Calculated properties

mBEEF run on Yb2GdIn3 [P-3m1] (remark: 4f moments left out) finished: net magnetization = 1.23 Bohr magnetons per atom
r2SCAN + SOC run on In2GaI3 [Immm] finished: SOC-corrected r2SCAN band gap = 1.19 eV
r²SCAN run on Ca7CuPt2O12 [C2], (001) surface, ending in O over 2 Ca and, on the other side, ending in Ca over O finished: mean E_surf = 1.35 J m⁻², E − E_VBM of occupied surface states = 0.21 eV, energy of the lowest unoccupied surface state below the CBM = 0.73 eV, mean tensile surface stress τ (in-plane average) = 1.1 N/m
r²SCAN run on Hf2CoIr [Fm-3m] finished: free-carrier plasma frequency = 3.13 eV, square root of the mean-square Fermi velocity = 4.65 ×10⁵ m/s, ρ0 × λ = 24.7 ×10⁻¹⁶ Ω m²
a dielectric-dependent hybrid + SOC run on PbZrO3/BaGe0.5Sn0.5O3 heterojunction, strained to BaGe0.5Sn0.5O3 (001) finished: valence band offset (PbZrO3 relative to BaGe0.5Sn0.5O3) = 1.041 eV, calculated band gap of PbZrO3 = 3.333 eV, calculated band gap of BaGe0.5Sn0.5O3 = 2.042 eV
PBEsol run on Mg2Hf4CN [P-3m1] finished: mean atomic volume = 17.4 Å^3/atom
r²SCAN run on YbRe3O12 [P63/m] finished: C11 = 34.4 GPa, C12 = 19.6 GPa, C13 = 23.2 GPa, C33 = 66.8 GPa, C44 = 8.4 GPa
r2SCAN+U+rVV10 run on In3TiCl6 [P21/c] finished: principal EFG component Vzz at the Ti site = 6.94 ×10²¹ V/m², asymmetry parameter of the electric field gradient at Ti = 0.12, Ti quadrupolar coupling magnitude = 41.4 MHz, highest Ti NQR frequency = 8.87 MHz
r²SCAN run on ScZrAu2Ga2 [P-6m2] finished: principal EFG component Vzz at the Sc site = -1.77 ×10²¹ V/m², asymmetry parameter of the electric field gradient at Sc = 0.00, Sc quadrupolar coupling magnitude = 9.42 MHz, highest Sc NQR frequency = 2.02 MHz, principal EFG component Vzz at the Zr site = -4.93 ×10²¹ V/m², asymmetry parameter of the electric field gradient at Zr = 0.00
PBEsol run on CuC4N6 [P42/mnm], cell parameters taken from MnC4N6 (remark: doubtful) finished: mh* (harmonic average over directions) = 2.553 mₑ
r²SCAN run on CrBON [Pmc21], at a temperature of 600 K finished: median group velocity of heat-carrying phonons along the direction of lowest thermal conductivity = 4.1 km s⁻¹, median lifetime of heat-carrying phonons along the direction of lowest thermal conductivity = 2.6 ps
r2SCAN+rVV10 run on Sr6Sb2PS [P21/c] finished: spontaneous magnetization = 0.033 T, P(EF) = 97 %
BEEF-vdW run on Al6P5As [C222] finished: mh* (harmonic average over directions) = 0.345 mₑ
r2SCAN+rVV10 with HSE06 band edges run on ordered ZnSnAs1.5P0.5 [C2], zinc-site vacancy (V_Zn), in the growth environment that most promotes this defect (remark: further charges may be stable) finished: ΔEf(q = +1) with the Fermi energy at the VBM = 1.73 eV, ΔEf(q = 0) with the Fermi energy at the VBM = 2.01 eV, ΔEf(q = -2) with the Fermi energy at the VBM = 2.44 eV
r²SCAN run on V3AsO9 [Cc] finished: average QTAIM charge of V = 2.29 e, average QTAIM charge of As = 1.94 e, average QTAIM charge of O = -0.98 e
r2SCAN+D3(BJ) run on O1-NiO2 [P-3m1], substitutional tellurium impurity at the nickel site (Te_Ni), 1 out of 9 finished: net spin magnetisation per cell = 2 μB, largest local magnetic moment (spin contribution) = 0.346 μB